| compound | symmetry | method | result |
|---|---|---|---|
| GaZnIr2 | Fm-3m, no. 225 | r2SCAN meta-GGA | formation energy per atom -0.41 eV/atom |
| Zr3CON | Imm2, no. 44 | DFT (PBE) | formation energy per atom -1.75 eV/atom |
| ZrSnF6 | R-3 | r2SCAN meta-GGA | static εr 17.3 |
| GdNa2Cl5 | Pnma, no. 62 | r2SCAN+rVV10 | average volume per atom 23.0 Å^3/atom |